B33 ZrNi (Cmcm); DFT (r2SCAN); cell volume V (Z = 4): 132.3 Å³
Heusler Ru₂TiSn; hybrid DFT (HSE06); cell volume V: 241.1 Å³; number of atoms in the cell: 16; volume per atom: 15.07 Å³
NbSbO4 (C2/c); hybrid DFT (HSE06); cell volume V: 327.6 Å³; number of atoms in the cell: 24
Ba₂CuMoSe₆ (I4/m); DFT (PBEsol); cell volume V: 504.1 Å³; number of formula units Z: 2
MgAl6O10 (Cm); DFT (r2SCAN); cell volume V (136 atoms): 1266 Å³; volume per atom: 9.310 Å³
fcc In; RPBE; cell volume V: 117.0 Å³; number of atoms in the cell: 4
CsRb₃Gd₄S₈ (R-3m); DFT (PBEsol); cell volume V (hexagonal axes): 1319 Å³; number of formula units Z: 3
Mg₂Zn₂S₃Se (P3m1); DFT (r2SCAN); cell volume V: 175.3 Å³; number of formula units Z: 1; volume per atom: 21.91 Å³
CaF2 (Fm-3m); DFT (PBEsol); cell volume V: 159.3 Å³; number of formula units Z: 4
Cd₃HgS₃Se (P4/mmm); DFT-LDA; cell volume V (8 atoms): 158.6 Å³; volume per atom: 19.83 Å³
SrAuScS₃ (P2₁/m); DFT (r2SCAN); cell volume V: 263.2 Å³; number of formula units Z: 2; volume per atom: 21.93 Å³
AgAsSe₂ (R3m); LAK; cell volume V (hexagonal axes): 279.4 Å³; number of formula units Z: 3
SrMg₂Br₆ (P-31m); r2SCAN+rVV10; cell volume V: 266.7 Å³; number of formula units Z: 1
CaNdNi₆ (P4/mmm); DFT (r2SCAN); cell volume V: 128.2 Å³; number of formula units Z: 1
Pb₂SiGe₃ (P3m1); DFT-LDA; cell volume V: 162.2 Å³; number of formula units Z: 1; volume per atom: 27.03 Å³
Sr₂Rh₃Al₁₀Si₄ (I4/mmm); DFT (r2SCAN); cell volume V: 687.4 Å³; number of formula units Z: 2